Q: What does r²SCAN+U give for Sr3FeGaO6 [Cmmm]?
A: The unit-cell volume is 604.6 Å³, the number of atoms in the cell is 44 and the volume per atom is 13.74 Å³.

Q: What does r²SCAN+rVV10 give for the niobium iridium indium antimonide Nb3Ir4In2Sb3 [P-43m]?
A: The cell volume V (Z = 1) is 240.2 Å³.

Q: What does PBEsol give for the sodium silver cobalt oxide NaAgCo2O4 [P-1] (remark: doubtful: it relaxed to a cell whose proportions differ from the given one's by over 8%)?
A: The unit-cell volume (8 atoms) is 78.57 Å³.

Q: What does r2SCAN give for intermetallic V2Rh3 [Immm]?
A: The unit cell volume is 135.4 Å³ and the number of atoms in the cell is 10.

Task: estimate the PET-OMAD-S+D3(BJ) (machine-learned potential) result for the strontium beryllium phosphide SrBe2P2 [P-3m1].
Answer: cell volume (Z = 1) 81.62 Å³

Task: estimate the r2SCAN result for KC2O3F3 [Pm].
Answer: unit cell volume 138.4 Å³ and number of atoms in the cell 9

Task: estimate the r2SCAN result for intermetallic La2Ir3Al9 [Cmcm].
Answer: conventional cell volume (Z = 4) 975.0 Å³

Q: What does MACE-MPA-0 (machine-learned potential) give for the tin silicide SnSi3 [C2]?
A: The conventional cell volume is 344.5 Å³, the number of formula units Z is 4 and the volume per atom is 21.53 Å³.

Q: What does PBEsol give for niobium tetratelluride (NbTe4) [P4/mcc]?
A: The cell volume (Z = 2) is 285.9 Å³.

Task: estimate the PBE result for Fe4O3S3 [R32] (remark: not the ground state; doubtful: the run may have ended in a false, metastable or unconverged electronic or spin state).
Answer: unit-cell volume (hexagonal axes, Z = 3) 369.1 Å³

Q: What does PBEsol give for intermetallic Ir3Rh [Pm-3m]?
A: The unit cell volume is 55.60 Å³ and the number of formula units Z is 1.

Q: What does PET-OMat-S (machine-learned potential) give for In4GaSb3Te3 [Pmm2]?
A: The volume of the unit cell (Z = 1) is 400.5 Å³.

Q: What does r2SCAN give for NaCl-type calcium telluride?
A: The unit cell volume (Z = 4) is 259.8 Å³.

Task: estimate the LDA result for the aluminum gallium nitride AlGaN2 [C2/m].
Answer: unit cell volume (16 atoms) 235.4 Å³ and volume per atom 14.71 Å³

Task: estimate the PET-OMat-S (machine-learned potential) result for VZrTi2N4 [P4/mmm].
Answer: cell volume V 81.79 Å³ and number of formula units Z 1

Task: estimate the r2SCAN result for Cu4Zn2TiGeS8 [Pm].
Answer: unit cell volume 299.4 Å³, number of formula units Z 1 and volume per atom 18.72 Å³